Compound, Space group, Method, Result
C11b PdTi₂, -, r2SCAN, "bulk resistivity × MFP, basal plane 10.25 10⁻¹⁶ Ω m²; (ρλ)_c 14.14 10⁻¹⁶ Ω m²"
rhombohedral BaCaGaPd, "R3m, No. 160", PBEsol, "bulk resistivity × MFP, basal plane 15.64 10⁻¹⁶ Ω m²; (ρλ)_c 31.90 10⁻¹⁶ Ω m²; Poisson's ratio (Voigt–Reuss–Hill average) 0.333; longitudinal sound velocity v_l (polycrystalline) 2.696 km s⁻¹; polycrystalline transverse sound velocity 1.349 km s⁻¹; Debye temperature from elastic constants 142.4 K"